Simulation summary

r2SCAN gives monoclinic Sr2Ag7Al3 (P2/m) an average atomic basin volume of strontium from Bader analysis of 19.4 Å3, an average atomic basin volume of silver from Bader analysis of 23.3 Å3 and an average atomic basin volume of aluminum from Bader analysis of 16.0 Å3.
r2SCAN+U predicts that the V_Ti (q = 0) defect in double perovskite La2NiTiO6 has a total magnetic moment change ΔM upon vacancy formation of 0.00 Bohr magnetons.
HSE06 predicts that orthorhombic ZrTa3C4 (Cmmm) has an atomic volume of 11.4 Å³ per atom.
r2SCAN gives alpha-BaAlF5 (remark: signs depend on the cell's orientation) a r52^ion of 0.59 pm/V, a r41^ion of 0.50 pm/V and a r63^ion of 0.24 pm/V.
r2SCAN+rVV10 gives tetragonal Sr4CaSe5 (I4/mmm) an average partial charge on strontium by Bader partitioning of 1.50 e, an average partial charge on calcium by Bader partitioning of 1.53 e and an average partial charge on selenium by Bader partitioning of -1.50 e.
r2SCAN+rVV10 predicts that Al0.61Hf0.3Zr0.09O1.695 glass (remark: a learned potential made the glass) has a density ρ of 5.640 g/cc, a modulus of elasticity of 144.753 GPa, a mean number of nearest neighbours around a cation of 5.332, a mean bond length of 1.951 Å and a formation energy per atom (E_form) of -3.419 eV atom⁻¹.
PBEsol predicts that the (11-20) surface of PbSnPo2 (R-3m) (9.2 Å film) has a valence band maximum below the vacuum level of 4.37 eV.
r2SCAN + spin-orbit coupling predicts that cubic ZnTa2N4 (Fd-3m) (remark: The undoped crystal's own electrons and holes change the coefficient by 10 μV/K or more up to 10¹⁸ per cm³ at 600 K and up to 10¹⁹ at 900 K, and the second set's often at heavier doping and lower temperature too. Those values, of which some even have their sign reversed, hang on the gap, and on giving electrons and holes the same relaxation time. r2SCAN usually makes a gap too narrow. HSE06 gives these bands a gap of 1.10 eV) has an intrinsic carrier density at 300 K of 2.4e+14 per cm³, an intrinsic carrier density at 600 K of 1.8e+17 per cm³ and an intrinsic carrier density at 900 K of 2.5e+18 per cm³.
r2SCAN predicts that hexagonal Y3CuIn5 (P-62m) has a λ at the reflectance dip of 610 nm and a reflectance at the local minimum of the reflection spectrum of 49 %.
r2SCAN predicts that orthorhombic Li2GeSe3 (Imm2) has an average electron effective mass of 0.36 m₀.
HSE06 gives the Hf_i (q = 0) defect in hexagonal Hf2CSi (P6_3/mmc) (supercell of 32 atoms) a N(E) within ~0.4 eV of EF of 0.318 states/eV per atom.
r2SCAN gives cubic CsCd13 (Fm-3c) an average atomic basin volume of cesium from Bader analysis of 35.2 Å3 and an average atomic basin volume of cadmium from Bader analysis of 23.3 Å3.
r2SCAN predicts that orthorhombic Sc4AuSbO (Cmcm) has a 450 nm reflectance of 34 %, a 550 nm reflectance of 41 %, a 633 nm reflectance of 51 % and a 650 nm reflectance of 52 %.
r2SCAN with HSE06 band edges gives P on Si's site in Ca2SiB2O7 (P-421m) a photoluminescence linewidth at 300 K for recombination of a valence-band hole with the defect in charge state -2 of 0.94 eV.
r2SCAN gives monoclinic Ag2ScSn3Se6 (C2/m) a σ_abs/V for a small spherical nanoparticle in water at λ = 400–700 nm of 7.4 μm²/μm³ and a σ_abs/V for a small spherical nanoparticle in water at λ = 700–1350 nm of 3.4 μm²/μm³.
r2SCAN predicts that Sc12Cu5Sn (Immm) has an average partial charge on scandium by Bader partitioning of 1.11 e, an average partial charge on copper by Bader partitioning of -2.17 e and an average partial charge on tin by Bader partitioning of -2.54 e.